First-principles data

Y2Ru3Ga [R-3m]; r2SCAN; local magnetic moment on Y -0.15 μ_B; local magnetic moment on Ru 0.85 μ_B
calcium plumbate [Pbam]; r2SCAN; shear modulus G 59.0 GPa; elastic modulus (E) 152 GPa; Poisson ratio 0.29; theoretical density 6.04 g/cm3; bulk modulus 117 GPa; universal anisotropy index A^U 0.42
Ge4SeS3 [Pm]; r2SCAN+rVV10; electron DOS effective mass 0.92 m₀; 300 K effective density of conduction-band states NC 2.2e+19 cm^-3; ΔE to next CB 0.18 eV; valence-band hole effective mass 0.42 m₀; mh* (DOS) 1.1 m₀; Nv at 300 K 2.8e+19 cm^-3
Sr2SnBi2 [Immm]; r2SCAN; unit-cell parameter a 4.629 Å; b-axis length 7.735 Å; length of lattice vector c 9.731 Å; theoretical density 6.787 g/cm3; avg. NN distance rNN 3.348 Å
BaThAs2 [R-3m]; r2SCAN+rVV10; Th–As nearest-neighbor distance 3.01 Å; Ba–As nearest-neighbor distance 3.33 Å
Cs3Cm(PO4)2 [P-3m1]; r2SCAN shifted to the HSE06 gap; long-wavelength refractive index 1.66; electronic part of the relative permittivity (εel) 2.74; index of refraction at 589 nm 1.67; zero-frequency electronic birefringence Δn(0) 0.019; birefringence value (Δn) at λ = 589 nm 0.020; Abbe no. 71
Na2MnSnO4 [P2/m], neutral V_Mn, 32-atom cell; PBEsol; mean outward NN displacement Δr around the defect 0.180 Å; maximum host-atom displacement Δr_max 0.309 Å
monoclinic HfO2 [P21/c], vacancy of O next to interstitial H; HSE06 (remark: at or just beyond a band edge in HSE06); ε(2-/3-) − Ev 5.75 eV; Ec − ε(2-/3-) -0.06 eV
Zn3GaAlSe6 [R3], F on Se's site, site 3a at 0 0 0.63; r2SCAN with HSE06 band edges (remark: further charges may be stable); ε(+/-) − Ev 2.40 eV; Ec − ε(+/-) 0.19 eV
AgSc2AsSe2 [I-4m2], +2% uniaxial strain along [100]; revTPSS; energy relative to the unstrained structure 0.665 meV atom⁻¹; uniaxial stress (+ tensile, − compressive) 0.346 GPa
plutonium monosilicide [Pnma]; r2SCAN; computed fundamental gap including spin–orbit effects 0.00 eV
BaGe2O5 [Cmce], electrons; HSE06 + spin-orbit coupling; Seebeck coefficient (1e+18 cm⁻³ doping, 600 K) -442 μV K⁻¹; Seebeck coefficient (1e+19 cm⁻³ doping, 600 K) -250 μV K⁻¹; Seebeck coefficient (1e+20 cm⁻³ doping, 600 K) -91 μV K⁻¹
Mn2Pd3O8 [C2/m]; r2SCAN+U shifted to the HSE06 gap; computed excess of the optical onset over the energy gap 0.14 eV; direct-transition absorption onset at α = 10 × 10⁴ cm⁻¹ 2.29 eV; α_dir(589 nm) 0.00 per μm; limiting efficiency of a 0.5-micrometre-thick solar cell based on the direct absorption spectrum 17.9 %
BiSbTe3 [P2/m], Sn_Bi; r2SCAN+rVV10 with HSE06 band edges; ε(0/-) − Ev 0.00 eV; Ec − ε(0/-) 0.63 eV
RbNb4O10 [P-1]; r2SCAN; theoretical density 4.00 g/cm3; decomposition energy (negative if stable) 29 meV atom⁻¹; E_coh 6.47 eV/atom; DOS at EF 0.15 per eV per atom
CoNiIr4 [P4/mmm]; HSE06 (remark: doubtful); lowest ω_opt(Γ) (< 0 if imaginary) 61.26 cm^-1
Nd4O4Se3 [Amm2], at 300 K; r2SCAN; κph 5.0 W/(m·K); isotopically pure lattice thermal conductivity 5.1 W/(m·K); phonon thermal conductivity κph in grains of size 100 nm 3.6 W/(m·K); thermal diffusivity of the lattice 2.8 mm²/s; isochoric volumetric heat capacity 1.82 MJ/(m³ K); heat-capacity-weighted anharmonic phonon linewidth as a percentage of frequency 1.4
LaPtAlGe [Cmcm]; r2SCAN; C11 148 GPa; C12 69.4 GPa; C13 76.0 GPa; C22 159 GPa; C23 104 GPa; C33 137 GPa
DyGa [Cmcm]; r2SCAN; shear modulus G 48.0 GPa; elastic modulus (E) 118 GPa; Poisson ratio 0.23; theoretical density 8.16 g/cm3; bulk modulus 73.7 GPa; universal anisotropy index A^U 0.37
Sb24Te44Se32 glass; r2SCAN+rVV10 (remark: a learned potential made the glass; this method failed its lab check; its conductivities tend to be low); thermal conductivity (Allen-Feldman, 100 K) 0.142 W/(m·K); thermal conductivity (Allen-Feldman, 150 K) 0.148 W/(m·K); thermal conductivity (Allen-Feldman, 200 K) 0.151 W/(m·K); thermal conductivity (Allen-Feldman, 250 K) 0.152 W/(m·K); thermal conductivity (Allen-Feldman, 400 K) 0.153 W/(m·K); thermal conductivity (Allen-Feldman, 500 K) 0.154 W/(m·K)
Sr3YbMn2O8 [Amm2]; HSE06; computed energy gap 0.00 eV
SrMg4Sc [F-43m], +2.4% uniaxial strain along [110]; PET-OMat-S (machine-learned potential); energy relative to the unstrained structure 1.863 meV atom⁻¹; uniaxial stress (+ tensile, − compressive) 0.951 GPa
TbMgInCl6 [P-31c]; r2SCAN+rVV10 shifted to the HSE06 gap (remark: 4f levels left out); direct-transition absorption onset at α = 1 × 10⁴ cm⁻¹ 4.64 eV; computed excess of the optical onset over the energy gap 0.17 eV; direct-transition absorption onset at α = 10 × 10⁴ cm⁻¹ 4.77 eV; α_dir(589 nm) 0.00 per μm; limiting efficiency of a 0.5-micrometre-thick solar cell based on the direct absorption spectrum 0.0 %
La4Au5Zn3 [Pm]; r2SCAN; zinc 3d occupation number per atom 9.9; mean energy of the filled zinc 3d states measured from the Fermi level -7.39 eV
F-43m BeS(110) on P63/m Si3N4(10-10); r2SCAN+rVV10; separation work 1.18 J/m^2; minimum interfacial distance 1.60 Å; interface dipole (ID) 0.00 eV
SrLaInSeS3 [Pmc21]; derived from HSE06, and from the study of doping limits (r2SCAN+rVV10, against HSE06's band edges); energy span from the hole-doping limit to the electron-doping limit 0.76 eV
SrZn2As2 [I4/mmm]; r2SCAN; bulk elastic modulus 57 GPa
Na2NiAlO4 [P2/m]; HSE06; computed direct band gap 2.13 eV
strontium iodide [P-62m]; r2SCAN; orientationally averaged electronic relative permittivity εr,∞ 4.155; direction-averaged n(0) 2.038; optical anisotropy Δn (ne − no) -0.020; vs observed: SrI2 (Pbca): refractive index 2.05 (at 435 nm, Eu-doped scintillator, at emission maximum)
UAlGe2 [P4/mmm]; r2SCAN; bulk elastic modulus 91 GPa
Pb2Mn3O8 [C2/m]; r2SCAN+U+rVV10; atomic volume 13.0 Å3/atom
β-calcium tetraborate; r2SCAN; mean phonon frequency ⟨ω⟩ for Ca atoms 163 cm^-1; mean phonon frequency ⟨ω⟩ for B atoms 860 cm^-1; mean phonon frequency ⟨ω⟩ for O atoms 609 cm^-1